First-principles data

Y4P3Bi [Pm-3m, cubic], at 0.5 gigapascals / SOGGA / reflectance at 589 nm: 37.88 % / refractive index at 589 nm: 3.092 / extinction coefficient at 589 nm: 1.780 / refractive index at 193 nm: 1.691 / extinction coefficient at 193 nm: 2.133
Hf2C3 [Cmcm, orthorhombic] / r²SCAN / reflectance at 589 nm: 47.34 % / refractive index at 589 nm: 2.959 / extinction coefficient at 589 nm: 2.608 / refractive index at 193 nm: 1.922 / extinction coefficient at 193 nm: 1.921
Sc3As2Se [P-3m1, trigonal] / LDA / reflectance at 589 nm: 37.67 % / refractive index at 589 nm: 3.368 / extinction coefficient at 589 nm: 1.592 / refractive index at 193 nm: 1.848 / extinction coefficient at 193 nm: 1.963
Ni3Pb [Pm-3m, cubic] / PBEsol / reflectance at 589 nm: 65.02 % / refractive index at 589 nm: 1.960 / extinction coefficient at 589 nm: 3.695 / refractive index at 193 nm: 1.345 / extinction coefficient at 193 nm: 1.954